DFT results

K3P6N11 [No. 213] | DFT-r2SCAN | volume of the unit cell (80 atoms) 1128 Å³
PtIn [C2/m] | DFT-r2SCAN | volume of the unit cell 377.2 Å³ | number of atoms in the cell 20
Ti2FeAl3 [No. 194] | DFT-r2SCAN | volume of the unit cell 180.5 Å³ | number of formula units Z 2
Mn2ZrTiO6 [No. 146] | DFT-PBEsol (remark: not the ground state) | volume of the unit cell (hexagonal axes) 337.8 Å³ | number of formula units Z 3
LiTiPt2 [No. 123] | DFT-PBEsol | volume of the unit cell 56.28 Å³ | number of atoms in the cell 4
Ag3CrO4 [No. 5] | DFT-r2SCAN | volume of the unit cell (16 atoms) 231.7 Å³
LiMg3Pt4 [No. 123] | DFT-r2SCAN | volume of the unit cell 119.2 Å³ | number of formula units Z 1
Sn2SeSO10 [C2] | DFT-HSE06 | volume of the unit cell (28 atoms) 389.7 Å³
C2H8FN4O4P [No. 9] | r2SCAN+D3(BJ)-ATM | volume of the unit cell (Z = 4) 732.5 Å³
In3BN4 [No. 215] | GFN1-xTB (tight binding) | volume of the unit cell (Z = 1) 112.2 Å³
RuCu2Al3 [No. 164] | DFT-PBEsol | volume of the unit cell 77.72 Å³ | number of formula units Z 1
plumboselite (Pb3O2(SeO3)) [No. 36] | r2SCAN+rVV10 | volume of the unit cell 641.2 Å³ | number of formula units Z 4 | volume per atom 17.81 Å³